Calculated properties

Calculations on intermetallic VMnIrZn [F-43m] with DFT-r2SCAN yield a Zn 3d orbital occupancy per atom of 9.9 and a centre of gravity of the occupied Zn 3d states with respect to the Fermi energy of -7.61 eV.

With DFT-r2SCAN, we obtain for the La3Y9Sc7Ga12SbO48(11-20) surface [R3] a γ_surf of 1.35 J/m2.